First-principles data

We ran HSE06 on As in place of Si at the interface of TiC(111) on 4H-SiC(000-1) (3.05×10¹⁴ per cm²) (remark: a nearly equal site gives another shift; the Fermi level reaches a band edge; an idealized interface; the same calculation in r2SCAN failed its lab check on Si and Ge) and found that its change in n-type Schottky barrier height (doped − undoped) is -0.71 eV.